DFT results

TlHBr₂ [No. 140] was studied in rVV10, where its cell volume equals 445.0 Å³, its number of formula units Z equals 4 and its volume per atom equals 27.82 Å³.
ZrNiIr [Imma] was studied in GGA-PBEsol, where its volume of the conventional unit cell equals 179.8 Å³ and its number of formula units Z equals 4.
Within GGA-PBEsol, Ni₂CuInSb [No. 156] is found to have a volume of the conventional unit cell (Z = 1) of 77.87 Å³.
AgLiMnS₂ [No. 119] was studied in DFT-LDA (remark: not the ground state), where its unit-cell volume (Z = 2) equals 158.0 Å³.
Within SCAN, Ta₄Nb₃ [No. 166] is found to have a unit cell volume (hexagonal axes, 21 atoms) of 370.8 Å³.
Within r²SCAN, Ni₅AuIn₂ [No. 139] (remark: doubtful) is found to have a unit cell volume of 217.3 Å³ and a number of atoms in the cell of 16.
ScZr4TiPb4 [P4/m] was studied in r²SCAN, where its unit cell volume equals 235.4 Å³ and its number of atoms in the cell equals 10.
Within r²SCAN, Ti5TaCo4 [P4/mmm] is found to have a cell volume V (10 atoms) of 141.9 Å³.